Simulation summary

Pb4ScNb3O13 (space group #160) | DFT-r2SCAN | E_form -2.5 eV per atom
K2AgYbCl6 (space group #166) | r2SCAN+rVV10 | E_form -2.0 eV per atom
MgAg2SnSe4 (space group #82) | DFT-r2SCAN | E_form -0.6 eV per atom
CmOBr (space group #129) | r2SCAN+rVV10 | E_form -3.1 eV per atom
B82-Zr2Al | DFT-r2SCAN | E_form -0.4 eV per atom
Sb7O6F9 (space group #39) | r2SCAN+rVV10 | E_form -2.0 eV per atom
Cs2AgAuSe2 (space group #187) | LDA+SOC | E_form -0.7 eV per atom
ordered GaSe0.5S0.5 (space group #164) | r2SCAN+D4 | E_form -0.7 eV per atom